{"formula": "Cu2Ni3Sn2", "sg": "Cm", "xc": "r²SCAN", "conventional cell volume [Å³]": 211.0, "number of atoms in the cell": 14, "volume per atom [Å³]": 15.07}
{"formula": "La5YAu4In2", "sg": "I4mm, #107", "xc": "r2SCAN+SOC", "conventional cell volume [Å³]": 657.6, "number of formula units Z": 2}
{"formula": "MnGeTe3", "sg": "R-3, #148", "xc": "r2SCAN+rVV10", "conventional cell volume (hexagonal axes, 30 atoms) [Å³]": 852.3, "volume per atom [Å³]": 28.41}
{"formula": "MgPtZn", "sg": "Amm2", "xc": "BLYP", "conventional cell volume (12 atoms) [Å³]": 195.5}
{"formula": "Ni2Se2BrCl", "sg": "Pmm2, #25", "xc": "r2SCAN+rVV10", "conventional cell volume [Å³]": 120.7, "number of formula units Z": 1, "volume per atom [Å³]": 20.11}
{"formula": "ScFe6Sn6", "sg": "P6/mmm, #191", "xc": "r²SCAN", "conventional cell volume [Å³]": 222.3, "number of atoms in the cell": 13}
{"formula": "NaBiSeTe", "sg": "P3m1", "xc": "PET-OMAD-S+D3(BJ) (machine-learned potential)", "conventional cell volume [Å³]": 133.1, "number of atoms in the cell": 4}
{"formula": "Hg3Sb2", "sg": "Pn-3m, #224", "xc": "r²SCAN", "conventional cell volume (10 atoms) [Å³]": 318.4}
{"formula": "Hf3Zr3Al2N2", "sg": "Amm2, #38", "xc": "PET-OMat-S (machine-learned potential)", "conventional cell volume [Å³]": 343.3, "number of formula units Z": 2}
{"formula": "D019 LaAl3", "xc": "rVV10", "conventional cell volume [Å³]": 180.1, "number of formula units Z": 2}
{"formula": "BaSnO3", "sg": "R-3c, #167", "xc": "MS-PBEl", "conventional cell volume (hexagonal axes) [Å³]": 433.3, "number of formula units Z": 6}
{"formula": "BiSbSe2Te", "sg": "R3m", "xc": "rev-vdW-DF2", "conventional cell volume (hexagonal axes) [Å³]": 446.8, "number of atoms in the cell": 15}